{"formula": "BaSnF6", "sg": "R-3", "case": "(14-50) surface, ending in F (out of BaSnF2) over half a plane of F, half a plane of F, BaSnF (out of BaSnF2) and 2 F, from the bulk band edges", "xc": "HSE", "surface ionization potential [eV]": 11.17}
{"formula": "InAsTe3", "sg": "P2_1/c", "case": "(001) surface", "xc": "r2SCAN+rVV10", "surface ionization potential [eV]": 5.02}
{"formula": "Ti2Pd2InBi", "sg": "I-42d", "case": "(101) surface, ending in Pd over TiBi, Pd and TiIn, from the bulk band edges", "xc": "r²SCAN", "surface ionization potential [eV]": 4.26}
{"formula": "Ba4MgC4N8F2", "sg": "P2_1/c", "case": "(100) surface, top layer N, then C, from the bulk band edges", "xc": "r²SCAN", "surface ionization potential [eV]": 5.89}
{"formula": "2H-TaTe2", "sg": "P6_3/mmc", "case": "(0001) surface", "xc": "r2SCAN+rVV10", "surface ionization potential [eV]": 5.18}
{"formula": "SnCdAsP", "sg": "I2_12_12_1", "case": "(001) surface", "xc": "r²SCAN", "surface ionization potential [eV]": 5.26}
{"formula": "double perovskite TaAlCa2O6", "case": "(10-1) surface, top layer half a plane of O, then half a plane of O, O, Ca2AlTa, O and 2 O, from the bulk band edges", "xc": "r²SCAN", "surface ionization potential [eV]": 7.13}
{"formula": "SrAg2SiSe4", "sg": "I222", "case": "(011) surface, ending in half a plane of Sr over Se, from the bulk band edges", "xc": "HSE", "surface ionization potential [eV]": 3.43}